DFT results

NaCl-type scandium monosulfide was studied in phonons alone in r²SCAN, at 300 K, where its electronic mean free path ℓ at room temperature from r²SCAN, with any spin–orbit coupling correction included equals 2.8 nm and its phonon-limited electrical resistivity at room temperature (r2SCAN, including any spin-orbit correction) equals 31.76 uOhm cm.